| formula | symmetry | method | result |
|---|---|---|---|
| InAl2P3 | Cmc21 | hybrid DFT (HSE06) | conventional cell volume 528.7 Å³; number of atoms in the cell 24 |
| InS | P63/mmc | r2SCAN+D3(BJ) | unit cell volume (Z = 4) 211.7 Å³ |
| Sn₂GeSi | No. 156 | mBEEF | cell volume V 111.5 Å³; number of formula units Z 1 |
| α-stannous oxide | No. 129 | r2SCAN+D3(BJ) | conventional cell volume 68.86 Å³; number of atoms in the cell 4 |
| titanium tantalum aluminum nitride (TiTaAlN) | No. 187 | MACE-MPA-0 (machine-learned potential) | unit cell volume (Z = 2) 108.0 Å³ |
| Cs₂SrSnGeS₄ | No. 8 | DFT (PBEsol) | unit cell volume 533.6 Å³; number of formula units Z 2 |
| LiBaBi intermetallic | No. 62 | HSE06+D3 | cell volume 356.4 Å³; number of formula units Z 4 |
| CoMnSeO₆ | No. 15 | r2SCAN+U | unit cell volume (36 atoms) 343.4 Å³ |
| rock-salt tantalum monocarbide | No. 225 | revPBE | conventional cell volume (8 atoms) 90.55 Å³; volume per atom 11.32 Å³ |
| K5Ni2O6 | C2 | DFT (r2SCAN) | cell volume V 494.0 Å³; number of atoms in the cell 26 |
| LaTlS2 | R-3m | DFT (PBEsol) | conventional cell volume (hexagonal axes, 12 atoms) 336.2 Å³ |
| Y3CuO | P4/mbm | DFT (LDA) | cell volume V (10 atoms) 190.4 Å³ |
| rubidium tetrachloromanganate(II) (Rb₂MnCl₄) | No. 139 | r2SCAN+U+rVV10 | volume of the conventional unit cell (14 atoms) 404.9 Å³; volume per atom 28.92 Å³ |
| LuTaO₃(TeO₃) | No. 33 | r2SCANh | volume of the conventional unit cell (36 atoms) 480.6 Å³ |
| hafnium gallium boride (Hf₅Ga₂B₃) | No. 166 | MACE-MPA-0 (machine-learned potential) | volume of the unit cell (hexagonal axes) 507.1 Å³; number of atoms in the cell 30; volume per atom 16.90 Å³ |
| zinc metavanadate (ZnV₂O₆) | No. 38 | DFT (PBEsol) | volume of the unit cell (18 atoms) 266.7 Å³; volume per atom 14.82 Å³ |